- monolayer PtSe2 on Y(0001): r²SCAN+rVV10 (remark: the sheet didn't stay whole) unrelaxed work of separation 2.99 J/m², spacing 1.90 Å, work function of the contact 3.32 eV, change of vacuum level on adding the sheet 1.53 eV